Calculations on orthorhombic BaSi2 (space group #62) (ion: Ba, by: vacancy, directions: 1) with a search for hops corrected in HSE06 (with a learned potential, which alone relaxed some or all structures) yield a migration barrier for Ba by vacancies along the easiest path, by HSE06 of 1.10 eV.